DFT results

Sr$_2$Ir$_3$AgSn$_4$ intermetallic (space group P$\bar{4}$m2, No. 115) by r2SCAN => interband contribution to ε$_2$ at 0.5 eV 84, interband contribution to ε$_2$ at 0.75 eV 56, interband contribution to ε$_2$ at 1 eV 36, interband contribution to ε$_2$ at 1.25 eV 26, interband contribution to ε$_2$ at 1.5 eV 18, interband contribution to ε$_2$ at 2 eV 11
Sr$_2$AuGa$_7$ intermetallic (space group P4mm, No. 99) by r2SCAN => interband contribution to ε$_2$ at 0.5 eV 58, interband contribution to ε$_2$ at 0.75 eV 30, interband contribution to ε$_2$ at 1 eV 24, interband contribution to ε$_2$ at 1.25 eV 18, interband contribution to ε$_2$ at 1.5 eV 21, interband contribution to ε$_2$ at 2 eV 23
Ca$_6$Au$_5$Sn intermetallic (space group Immm, No. 71) by r2SCAN => interband contribution to ε$_2$ at 0.5 eV 46, interband contribution to ε$_2$ at 0.75 eV 39, interband contribution to ε$_2$ at 1 eV 37, interband contribution to ε$_2$ at 1.25 eV 26, interband contribution to ε$_2$ at 1.5 eV 11, interband contribution to ε$_2$ at 2 eV 5.0
LaNi2Al2 (space group P4/nmm) by r2SCAN => interband contribution to ε$_2$ at 0.5 eV 98, interband contribution to ε$_2$ at 0.75 eV 55, interband contribution to ε$_2$ at 1 eV 33, interband contribution to ε$_2$ at 1.25 eV 22, interband contribution to ε$_2$ at 1.5 eV 18, interband contribution to ε$_2$ at 2 eV 16